First-principles data

formula; space group; functional; remark; result
tetragonal Rb2VF4; #139; r2SCAN+D3(BJ); -; total magnetic moment 0.00 μB per formula unit
tetragonal SrCo2As2; #139; LDA; other calculations of this phase find no net moment; magnetic moment per formula unit 0.62 μB
tetragonal Y5PS4; #87; r2SCAN+rVV10; -; total spin moment per formula unit 0.00 μB
orthorhombic RbBeP; #62; r2SCAN+rVV10; -; net moment per formula unit 0.00 μB
FeCo4Ni; P3m1; r²SCAN; another spin order may be lower; total magnetic moment 10.52 μB/formula unit
cubic TiMn2Al; #225; TM; doubtful; net magnetic moment 2.97 μB/formula unit
orthorhombic ScOBr; #59; r2SCAN+D4; -; total magnetic moment 0.00 μB/formula unit
rhombohedral Hf2SeS3; #166; r2SCAN+rVV10; -; magnetic moment per formula unit 0.00 μB
Cu2NiAlS4; P-42m; r²SCAN; the magnetic order is undecided; total magnetic moment 0.00 μB/formula unit
orthorhombic PbVO(P2O7); #19; r2SCAN+U; -; total magnetic moment 0.00 μB/formula unit
tetragonal PbTe3; #123; HSE06+D3; -; total magnetic moment 0.00 μB/formula unit
monoclinic VF4; #14; r²SCAN; -; net magnetic moment 0.00 μB/formula unit